Compound & Space group & Method & Remark & Result \\
\hline
Al$_{3}$NiPt & P3m1 & SevenNet-l3i5 (machine-learned potential) & - & unit cell volume 75.15 Å³; number of atoms in the cell 5; volume per atom 15.03 Å³ \\
AuCa$_{3}$N & Pm$\bar{3}$m & GGA-PBE & - & unit cell volume (Z = 1) 113.1 Å³ \\
Mo$_{5}$Nb$_{3}$ & P4/mmm & r²SCAN+SOC & - & unit cell volume (8 atoms) 131.5 Å³ \\
BaTeSeS & Pmm2 & PET-OMAD-S (machine-learned potential) & - & unit cell volume (Z = 1) 115.4 Å³ \\
CsMnBr3 & Pm-3m & HSE & - & unit cell volume 159.4 Å³; number of atoms in the cell 5 \\
MnMgB$_{4}$ & Pbam & r²SCAN & - & unit cell volume 208.6 Å³; number of atoms in the cell 24 \\
LaTlOSe & C2/m & r²SCAN+rVV10 & - & unit cell volume 382.7 Å³; number of formula units Z 4 \\
Au$_{2}$Sc & I4/mmm & optB88-vdW & - & unit cell volume (6 atoms) 111.6 Å³ \\
In$_{3}$AsSe$_{3}$ & Cm & r²SCAN+rVV10 & - & unit cell volume (14 atoms) 408.5 Å³ \\
Zr$_{2}$HfSe$_{3}$Te$_{3}$ & P3m1 & rev-vdW-DF2 & - & unit cell volume (Z = 1) 246.4 Å³ \\
AlInCdO$_{4}$ & R3m & SevenNet-0+D3(BJ) (machine-learned potential) & - & unit cell volume (hexagonal axes) 262.3 Å³; number of formula units Z 3 \\
In$_{5}$As$_{4}$Sb & R$\bar{3}$m & GFN1-xTB (tight binding) & doubtful: it relaxed to a cell whose proportions differ from the given one's by over 8% & unit cell volume (hexagonal axes) 600.2 Å³; number of formula units Z 3 \\
CdI2-type magnesium iodide & - & PET-OMAD-S+D3(BJ) (machine-learned potential) & - & unit cell volume (3 atoms) 92.99 Å³ \\
Ti3AlN & P4/mbm & GGA-PBEsol & - & unit cell volume 136.1 Å³; number of atoms in the cell 10 \\
C6Cl4BrNO & P21 & rVV10 & - & unit cell volume (Z = 2) 449.1 Å³; volume per atom 17.27 Å³ \\
Sn$_{4}$Cu$_{3}$Au & C2/m & PET-OMAD-S (machine-learned potential) & - & unit cell volume (16 atoms) 309.0 Å³ \\
CdZnSe$_{2}$ & P4/mmm & r²SCAN & - & unit cell volume 84.30 Å³; number of formula units Z 1 \\
tungsten ditelluride (WTe$_{2}$) & Pmn2$_{1}$ & revPBE & it relaxed far from the starting structure & unit cell volume 476.2 Å³; number of formula units Z 4 \\
BeZnMgO$_{3}$ & Cc & r²SCAN & - & unit cell volume (Z = 8) 470.9 Å³ \\
Ga$_{4}$Ir$_{2}$Ba$_{3}$ & C2/m & r²SCAN & - & unit cell volume (18 atoms) 471.8 Å³ \\
Mg$_{2}$TeS & Cm & PET-OMAD-S+D3(BJ) (machine-learned potential) & - & unit cell volume 201.6 Å³; number of formula units Z 2; volume per atom 25.20 Å³ \\
Mg2PtZn & Cmcm & r²SCAN & - & unit cell volume (16 atoms) 270.9 Å³ \\
Sc3Hf2NbIr6 & Cmmm & r²SCAN & - & unit cell volume 403.0 Å³; number of formula units Z 2 \\
AlLi$_{3}$Rb$_{2}$S$_{4}$ & C222 & GGA-PBE & - & unit cell volume 454.6 Å³; number of atoms in the cell 20 \\